Calculated properties

When intermetallic Y3Rh2In (P4/mmm, no. 123) is calculated with r2SCAN, the volume of the unit cell (Z = 1) is 133.1 Å³ and the volume per atom is 22.19 Å³. When Pb3Sn2SSe4 (R3m, no. 160) is calculated with GAM (remark: doubtful: the cells may differ in a second way, such as a distortion that only some of them made, so their differences needn't come from the stated change), the volume of the unit cell (hexagonal axes, Z = 3) is 974.6 Å³ and the volume per atom is 32.49 Å³. We ran r2SCAN on strontium tungsten oxide (Sr3W2O9) (C2/c, no. 15) and found that its volume of the unit cell (56 atoms) is 724.1 Å³. We ran PBE+D3(BJ) on TaTiS3Te (P3m1) and found that its volume of the unit cell (6 atoms) is 120.8 Å³.